SnZn2GePAs3 in P1
functional: r²SCAN
hole mass (harmonic mean over directions): 0.122 m_e
highest zone-centre vibration of the computed cell: 344.1 cm⁻¹
energy of mixing from Zn2Ge2PAs3 and Zn2Sn2PAs3 in the C2 structure: 6.418 meV/atom

Cs4KCuO2Se in P4/mmm
functional: HSE
remark: doubtful
hole mass (harmonic mean over directions): 1.868 m_e

Kr in Fm-3m, at 4.5 GPa
functional: LDA
remark: doubtful
hole mass (harmonic mean over directions): 1.094 m_e

Xe in P6_3/mmc
functional: LDA (VWN)
hole mass (harmonic mean over directions): 2.094 m_e

InTl2KF4 in Pm
functional: r²SCAN
hole mass (harmonic mean over directions): 1.989 m_e
highest zone-centre vibration of the computed cell: 306.4 cm⁻¹

NaC9H7O7 in P-1
functional: TASK
remark: doubtful
hole mass (harmonic mean over directions): 2.932 m_e

InVSbF6 in P3
functional: rVV10
remark: doubtful
hole mass (harmonic mean over directions): 6.837 m_e

BiAsO4 in I4_1/amd
functional: AM05
remark: doubtful
hole mass (harmonic mean over directions): 0.804 m_e